## Ba5As2O2 (Fmmm)
r²SCAN results
non-SOC r2SCAN band gap: 0.97 eV

## HfKCs2OF5 (I4mm)
r²SCAN results
non-SOC r2SCAN band gap: 5.49 eV

## SnGa4Sb2Te (I-42m)
r²SCAN results
non-SOC r2SCAN band gap: 0.46 eV

## Sc2OCl3 (C2/m)
r²SCAN results
non-SOC r2SCAN band gap: 1.01 eV

## C13H17BrClNO2 (P2_1)
r²SCAN results
non-SOC r2SCAN band gap: 4.52 eV

## C11H17Br2N3Zn (P-1)
r²SCAN results
non-SOC r2SCAN band gap: 2.52 eV

## KNbP2O8 (C2/c)
r²SCAN results
non-SOC r2SCAN band gap: 3.27 eV

## paulmooreite (Pb2As2O5)
r²SCAN results
non-SOC r2SCAN band gap: 3.26 eV

## Bi2SrTe4 (R-3m)
r²SCAN results
non-SOC r2SCAN band gap: 0.93 eV

## Na2PdO6H6 (P-3)
r²SCAN results
non-SOC r2SCAN band gap: 2.45 eV

## NaCd(BF4)F2 (C2)
r²SCAN results
non-SOC r2SCAN band gap: 4.95 eV

## C12H7LaN2O7 (Cc)
r²SCAN results
non-SOC r2SCAN band gap: 2.37 eV

## YRbCs2Br6 (P2_1/c)
r²SCAN results
non-SOC r2SCAN band gap: 5.00 eV

## PbAg3F7 (Cm)
r²SCAN results
non-SOC r2SCAN band gap: 0.38 eV

## Li2LaNpO6 (R-3)
r²SCAN results
non-SOC r2SCAN band gap: 1.45 eV

## TlC4O2F2 (P-1)
r²SCAN results
non-SOC r2SCAN band gap: 3.15 eV